Computed values

Formula & Symmetry & Theory & Remark & Result \\
\hline
ZrBr4 & P2/c & DFT (LDA) & - & unit cell volume 291.0 Å³; number of atoms in the cell 10 \\
MnPb$_4$ & No. 69 & MACE-MPA-0 (machine-learned potential) & not the ground state & unit cell volume (20 atoms) 613.0 Å³; volume per atom 30.65 Å³ \\
CdLaScO$_4$ & No. 107 & DFT (r2SCAN) & - & unit-cell volume (Z = 2) 203.6 Å³ \\
Sc$_3$Fe$_2$RuSi$_3$ & No. 38 & DFT-PBEsol & - & conventional cell volume (18 atoms) 259.9 Å³ \\
NaTl$_2$Ba(BO$_3$)$_3$ & No. 146 & DFT (r2SCAN) & - & unit cell volume (hexagonal axes, 48 atoms) 596.6 Å³ \\
Bi$_4$O$_4$SeTe & No. 12 & DFT-PBE & - & unit cell volume 400.0 Å³; number of formula units Z 2; volume per atom 20.00 Å³ \\
β-TeO$_3$ & - & DFT (r2SCAN) & - & conventional cell volume (hexagonal axes, 24 atoms) 277.0 Å³ \\
Pt$_2$MnAl & No. 139 & DFT (r2SCAN) & - & volume of the unit cell (Z = 2) 116.1 Å³ \\
Ce$_2$Ni$_5$Cu$_5$ & No. 47 & DFT (r2SCAN) & - & volume of the conventional unit cell 170.4 Å³; number of formula units Z 1; volume per atom 14.20 Å³ \\
ZrNiSi & No. 74 & DFT (r2SCAN) & - & unit cell volume (Z = 4) 171.3 Å³; volume per atom 14.28 Å³ \\
Mg3ZrCu4 & R-3m & DFT-PBEsol & - & conventional cell volume (hexagonal axes, 24 atoms) 372.6 Å³; volume per atom 15.52 Å³ \\
Cd$_2$PI & No. 33 & r²SCAN+rVV10 & - & volume of the unit cell (Z = 4) 505.3 Å³ \\
TiIrBr6 & C2 & PBE+D3(BJ) & - & unit cell volume (16 atoms) 425.9 Å³; volume per atom 26.62 Å³ \\
Cu2MgSnSe4 & I-42m & DFT (r2SCAN) & - & conventional cell volume 384.2 Å³; number of formula units Z 2 \\
SnC & No. 8 & DFT-PBE & - & volume of the unit cell (12 atoms) 222.4 Å³ \\
monoclinic ZrO2 & P21/c & PBE0 & - & cell volume V 140.5 Å³; number of atoms in the cell 12 \\
ZnGaPO & No. 4 & r²SCAN+rVV10 & - & cell volume 1281 Å³; number of atoms in the cell 80 \\
Sr5P2O2 & Pbam & r²SCAN+rVV10 & - & unit cell volume (Z = 2) 437.4 Å³ \\
AgBiO$_2$ & No. 11 & mBEEF & - & unit-cell volume (Z = 2) 150.0 Å³; volume per atom 18.75 Å³ \\
Ti2CTe2 & I4/mmm & rev-vdW-DF2 & - & cell volume (Z = 2) 223.2 Å³ \\
TiRhZn & C2/c & hybrid DFT (HSE06) & - & cell volume 173.6 Å³; number of atoms in the cell 12 \\
Fr$_2$NiPo$_2$ & No. 71 & r²SCAN+rVV10 & - & conventional cell volume 402.4 Å³; number of formula units Z 2 \\
ZnGaNO & Pca21 & SevenNet-l3i5 (machine-learned potential) & - & unit cell volume 193.6 Å³; number of atoms in the cell 16; volume per atom 12.10 Å³ \\
MoGa2B & P-3m1 & DFT (r2SCAN) & - & unit-cell volume 111.1 Å³; number of atoms in the cell 8 \\